Calculated properties

Compound; Space group; Theory; Result
CdHgZn2Te4; Pm; DFT (r2SCAN); "volume of the conventional unit cell 252.6 Å³; number of atoms in the cell 8"
Mg2PBr; P3m1; PET-MAD-S 1.6 (machine-learned potential); "unit cell volume (4 atoms) 91.46 Å³; volume per atom 22.87 Å³"
NaKHgTe; F-43m; PET-OMat-S (machine-learned potential); unit cell volume (16 atoms) 524.4 Å³
MgGaAlSeS2Te; P1; PET-OMat-S (machine-learned potential); "unit-cell volume 183.2 Å³; number of formula units Z 1"
copper metasilicate (CuSiO3); Pbcn; r2SCAN+U; volume of the conventional unit cell (40 atoms) 444.8 Å³
diborane (B2H6); C2/m; r2SCAN+D4; unit cell volume (Z = 2) 146.2 Å³
Pt6Ge2Si; P-62m; DFT-PBE; "unit cell volume 139.7 Å³; number of formula units Z 1; volume per atom 15.52 Å³"
MgPdO3; P63/mmc; hybrid DFT (HSE06); "conventional cell volume 155.3 Å³; number of atoms in the cell 10; volume per atom 15.53 Å³"